Calculated properties

gallium germanide (Ga5Ge) (space group Cmmm) | DFT (r2SCAN) | E above hull: 202 meV atom⁻¹ | cohesive energy Ec: 2.81 eV/atom | electronic density of states at the Fermi level N(EF): 0.36 per eV per atom | unenhanced Sommerfeld coefficient γ: 5.04 mJ/(mol K²) | crystallographic density Dx: 6.44 g/cm3
hafnium copper silicide (HfCuSi) (space group P4/nmm) | DFT (r2SCAN) | E above hull: 0.0 meV atom⁻¹ | cohesive energy Ec: 5.62 eV/atom | electronic density of states at the Fermi level N(EF): 0.31 per eV per atom | unenhanced Sommerfeld coefficient γ: 2.19 mJ/(mol K²) | crystallographic density Dx: 9.89 g/cm3 | DFT+SOC formation energy: -0.643 eV/atom
Y-Co-Rh compound Y2CoRh (space group P4/mmm) | DFT (r2SCAN) | E above hull: 48 meV atom⁻¹ | cohesive energy Ec: 5.09 eV/atom | electronic density of states at the Fermi level N(EF): 0.36 per eV per atom | unenhanced Sommerfeld coefficient γ: 3.44 mJ/(mol K²) | crystallographic density Dx: 7.15 g/cm3
Ca2GaBi4 (space group I4/mmm) | r2SCAN+rVV10 | E above hull: 87 meV atom⁻¹ | cohesive energy Ec: 2.99 eV/atom | electronic density of states at the Fermi level N(EF): 0.34 per eV per atom | unenhanced Sommerfeld coefficient γ: 5.67 mJ/(mol K²) | crystallographic density Dx: 7.65 g/cm3 | DFT+SOC formation energy: -0.473 eV/atom
Nb-Fe compound NbFe5 (space group F-43m) | DFT (r2SCAN) | E above hull: 0.0 meV atom⁻¹ | cohesive energy Ec: 4.98 eV/atom | electronic density of states at the Fermi level N(EF): 0.60 per eV per atom | unenhanced Sommerfeld coefficient γ: 8.52 mJ/(mol K²) | crystallographic density Dx: 7.99 g/cm3
Ba2AuGaN (space group P21/m) | r2SCAN+rVV10 | E above hull: 57 meV atom⁻¹ | cohesive energy Ec: 3.91 eV/atom | electronic density of states at the Fermi level N(EF): 0.40 per eV per atom | unenhanced Sommerfeld coefficient γ: 4.70 mJ/(mol K²) | crystallographic density Dx: 7.03 g/cm3 | DFT+SOC formation energy: -0.693 eV/atom
La-Hf-Nb-Ir compound LaHfNbIr2 (space group I-4m2) | DFT (r2SCAN) | E above hull: 17 meV atom⁻¹ | cohesive energy Ec: 6.98 eV/atom | electronic density of states at the Fermi level N(EF): 0.53 per eV per atom | unenhanced Sommerfeld coefficient γ: 6.30 mJ/(mol K²) | crystallographic density Dx: 12.12 g/cm3 | DFT+SOC formation energy: -0.787 eV/atom
CaMg14Hf (space group P-6m2) | DFT (r2SCAN) | E above hull: 88 meV atom⁻¹ | cohesive energy Ec: 1.96 eV/atom | electronic density of states at the Fermi level N(EF): 0.51 per eV per atom | unenhanced Sommerfeld coefficient γ: 19.2 mJ/(mol K²) | crystallographic density Dx: 2.47 g/cm3 | DFT+SOC formation energy: 0.062 eV/atom
Ti-Mn-Ni-Al compound Ti3MnNi2Al3 (space group P-62m) | DFT (r2SCAN) | E above hull: 129 meV atom⁻¹ | cohesive energy Ec: 4.54 eV/atom | electronic density of states at the Fermi level N(EF): 0.68 per eV per atom | unenhanced Sommerfeld coefficient γ: 14.49 mJ/(mol K²) | crystallographic density Dx: 5.24 g/cm3
Cu-Zn compound Cu2Zn5 (space group C2/c) | DFT (r2SCAN) | E above hull: 15 meV atom⁻¹ | cohesive energy Ec: 2.25 eV/atom | electronic density of states at the Fermi level N(EF): 0.21 per eV per atom | unenhanced Sommerfeld coefficient γ: 3.50 mJ/(mol K²) | crystallographic density Dx: 8.25 g/cm3
Ni-Rh-Sn compound NiRhSn (space group P4/nmm) | DFT (r2SCAN) | E above hull: 128 meV atom⁻¹ | cohesive energy Ec: 4.65 eV/atom | electronic density of states at the Fermi level N(EF): 0.75 per eV per atom | unenhanced Sommerfeld coefficient γ: 5.34 mJ/(mol K²) | crystallographic density Dx: 10.15 g/cm3 | DFT+SOC formation energy: -0.195 eV/atom
Sc2IrSi (space group Amm2) | DFT (r2SCAN) | E above hull: 109 meV atom⁻¹ | cohesive energy Ec: 5.88 eV/atom | electronic density of states at the Fermi level N(EF): 0.60 per eV per atom | unenhanced Sommerfeld coefficient γ: 5.64 mJ/(mol K²) | crystallographic density Dx: 6.95 g/cm3 | DFT+SOC formation energy: -0.916 eV/atom
La-Rh-Zn compound La2RhZn2 (space group C2/m) | DFT (r2SCAN) | E above hull: 19 meV atom⁻¹ | cohesive energy Ec: 3.80 eV/atom | electronic density of states at the Fermi level N(EF): 0.72 per eV per atom | unenhanced Sommerfeld coefficient γ: 8.45 mJ/(mol K²) | crystallographic density Dx: 6.96 g/cm3
Ba-Mg-Cu compound BaMg5Cu2 (space group Immm) | DFT (r2SCAN) | E above hull: 50 meV atom⁻¹ | cohesive energy Ec: 2.35 eV/atom | electronic density of states at the Fermi level N(EF): 0.68 per eV per atom | unenhanced Sommerfeld coefficient γ: 12.88 mJ/(mol K²) | crystallographic density Dx: 3.38 g/cm3
Ba6Sr2Cu7CoO24 (space group Pmm2) | DFT (r2SCAN) | E above hull: 169 meV atom⁻¹ | cohesive energy Ec: 4.43 eV/atom | electronic density of states at the Fermi level N(EF): 0.35 per eV per atom | unenhanced Sommerfeld coefficient γ: 32.8 mJ/(mol K²) | crystallographic density Dx: 6.40 g/cm3
calcium iridium gold nitride (Ca2IrAuN) (space group P4/mmm) | DFT (r2SCAN) | E above hull: 0.0 meV atom⁻¹ | cohesive energy Ec: 4.73 eV/atom | electronic density of states at the Fermi level N(EF): 0.34 per eV per atom | unenhanced Sommerfeld coefficient γ: 4.05 mJ/(mol K²) | crystallographic density Dx: 8.42 g/cm3 | DFT+SOC formation energy: -0.826 eV/atom